DFT results

triclinic MoSeS₃Cl (space group P1̄, triclinic) by r2SCAN+rVV10 => mean Bader charge (Mo) 1.40 e, mean Bader charge (Se) 0.10 e, mean Bader charge (S) -0.33 e, mean Bader charge (Cl) -0.52 e
orthorhombic MgAlF₅ (space group P2₁2₁2₁, orthorhombic) by r²SCAN => mean Bader charge (Mg) 1.81 e, mean Bader charge (Al) 2.64 e, mean Bader charge (F) -0.89 e
Sr2Ir3PtSi4 (space group P-4m2) by r²SCAN => mean Bader charge (Sr) 1.38 e, mean Bader charge (Ir) -1.72 e, mean Bader charge (Pt) -1.19 e, mean Bader charge (Si) 0.90 e
Ti2VMo (space group F-43m) by r²SCAN => mean Bader charge (Ti) 0.84 e, mean Bader charge (V) 0.14 e, mean Bader charge (Mo) -1.83 e
orthorhombic Bi₂MgO₅ (space group Pbca, orthorhombic) by r²SCAN => mean Bader charge (Bi) 2.27 e, mean Bader charge (Mg) 1.76 e, mean Bader charge (O) -1.26 e
monoclinic C₁₅H₂₀O₂ (space group Cc, monoclinic) by r2SCAN+rVV10 => mean Bader charge (C) 0.11 e, mean Bader charge (H) 0.03 e, mean Bader charge (O) -1.20 e
tetragonal PdPtAgZn (space group P4mm, tetragonal) by r²SCAN => mean Bader charge (Pd) -0.29 e, mean Bader charge (Pt) -0.49 e, mean Bader charge (Ag) 0.17 e, mean Bader charge (Zn) 0.61 e
orthorhombic Ag₂Au₃Sb (space group Cmmm, orthorhombic) by r²SCAN => mean Bader charge (Ag) 0.22 e, mean Bader charge (Au) -0.29 e, mean Bader charge (Sb) 0.42 e
rhombohedral FrAgF₆ (space group R3̄m, rhombohedral) by r²SCAN => mean Bader charge (Fr) 1.01 e, mean Bader charge (Ag) 2.02 e, mean Bader charge (F) -0.50 e
Ti2CuIn (space group P4/mmm) by r²SCAN => mean Bader charge (Ti) 1.04 e, mean Bader charge (Cu) -1.26 e, mean Bader charge (In) -0.82 e
hexagonal GdAuIn (space group P6̄2m, hexagonal) by r²SCAN => mean Bader charge (Gd) 1.59 e, mean Bader charge (Au) -1.58 e, mean Bader charge (In) -0.01 e
orthorhombic Sr₂PdPtIn₄ (space group Amm2, orthorhombic) by r²SCAN => mean Bader charge (Sr) 1.36 e, mean Bader charge (Pd) -1.10 e, mean Bader charge (Pt) -1.50 e, mean Bader charge (In) -0.03 e
tetragonal Mg₂AgGe (space group P4/mmm, tetragonal) by r²SCAN => mean Bader charge (Mg) 1.57 e, mean Bader charge (Ag) -1.54 e, mean Bader charge (Ge) -1.61 e
monoclinic AgV₂(PO₄)(P₂O₇) (space group C2/c, monoclinic) by r2SCAN+U => mean Bader charge (Ag) 0.77 e, mean Bader charge (V) 2.06 e, mean Bader charge (P) 3.89 e, mean Bader charge (O) -1.50 e
BaSn2O3 (space group C2/m) by r2SCAN+rVV10 => mean Bader charge (Ba) 1.60 e, mean Bader charge (Sn) 1.22 e, mean Bader charge (O) -1.35 e
rhombohedral Ba₄PtO₆ (space group R3̄c, rhombohedral) by r²SCAN => mean Bader charge (Ba) 1.53 e, mean Bader charge (Pt) 1.38 e, mean Bader charge (O) -1.25 e
orthorhombic NiRh₂B (space group Pnma, orthorhombic) by r²SCAN => mean Bader charge (Ni) 0.26 e, mean Bader charge (Rh) -0.13 e, mean Bader charge (B) 0.00 e
monoclinic Ca₂MgPt₂In₃ (space group Cm, monoclinic) by r²SCAN => mean Bader charge (Ca) 1.39 e, mean Bader charge (Mg) 1.45 e, mean Bader charge (Pt) -1.95 e, mean Bader charge (In) -0.11 e
monoclinic La₆BiAs₅ (space group C2/m, monoclinic) by r2SCAN+rVV10 => mean Bader charge (La) 1.66 e, mean Bader charge (Bi) -1.48 e, mean Bader charge (As) -1.69 e
tetragonal Mg₃NbPt₁₂ (space group P4/mmm, tetragonal) by r²SCAN => mean Bader charge (Mg) 1.66 e, mean Bader charge (Nb) 1.75 e, mean Bader charge (Pt) -0.56 e
monoclinic FrF₄ (space group P2₁/c, monoclinic) by r²SCAN => mean Bader charge (Fr) 0.98 e, mean Bader charge (F) -0.24 e
monoclinic CmMo₂O₇F (space group P2/c, monoclinic) by r²SCAN => mean Bader charge (Cm) 2.31 e, mean Bader charge (Mo) 2.79 e, mean Bader charge (O) -1.02 e, mean Bader charge (F) -0.77 e
triclinic Co₂Sn₁₃ (space group P1̄, triclinic) by r²SCAN => mean Bader charge (Co) -0.54 e, mean Bader charge (Sn) 0.08 e
tetragonal Ag₂Au₉Sn (space group P4/mmm, tetragonal) by r²SCAN => mean Bader charge (Ag) 0.30 e, mean Bader charge (Au) -0.16 e, mean Bader charge (Sn) 0.84 e
hexagonal ScMnGe (space group P6̄2m, hexagonal) by r²SCAN => mean Bader charge (Sc) 1.52 e, mean Bader charge (Mn) 0.17 e, mean Bader charge (Ge) -1.69 e
tetragonal SrBiS₂F (space group P4/nmm, tetragonal) by r2SCAN+rVV10 => mean Bader charge (Sr) 1.64 e, mean Bader charge (Bi) 1.33 e, mean Bader charge (S) -1.06 e, mean Bader charge (F) -0.85 e
orthorhombic BaNi₅Ga₃ (space group Cmcm, orthorhombic) by r²SCAN => mean Bader charge (Ba) 1.22 e, mean Bader charge (Ni) -0.30 e, mean Bader charge (Ga) 0.09 e
Li4ScPu3Se8 (space group R-3m) by r²SCAN => mean Bader charge (Li) 0.91 e, mean Bader charge (Sc) 1.82 e, mean Bader charge (Pu) 1.71 e, mean Bader charge (Se) -1.32 e
orthorhombic TmRh₄Ge₂ (space group Pnma, orthorhombic) by r²SCAN => mean Bader charge (Tm) 1.69 e, mean Bader charge (Rh) -0.57 e, mean Bader charge (Ge) 0.30 e
rhombohedral Sr₄AuO₆ (space group R3̄c, rhombohedral) by r²SCAN => mean Bader charge (Sr) 1.58 e, mean Bader charge (Au) 1.19 e, mean Bader charge (O) -1.25 e
orthorhombic CaLaPt₂ (space group Amm2, orthorhombic) by r²SCAN => mean Bader charge (Ca) 1.38 e, mean Bader charge (La) 1.53 e, mean Bader charge (Pt) -1.46 e
monoclinic NiF₄ (space group C2/m, monoclinic) by r2SCAN+U+rVV10 => mean Bader charge (Ni) 1.48 e, mean Bader charge (F) -0.37 e